DFT results

FeC6Sn2N6 (space group P-3, #147), 2D sheet, number of layers: 1; rVV10; conduction band minimum below the vacuum level 1.8 eV